Simulation summary

Q: What does r²SCAN give for Ti₂MnPdPt₂Al₂ (space group P4̄m2)?
A: The field gradient Vzz (Ti) is -0.25 ×10²¹ V/m², the quadrupole coupling size (Ti) is 1.48 MHz, the highest NQR line (Ti) is 0.316 MHz, the field gradient Vzz (Mn) is -0.16 ×10²¹ V/m² and the field gradient's asymmetry (Mn) is 0.00.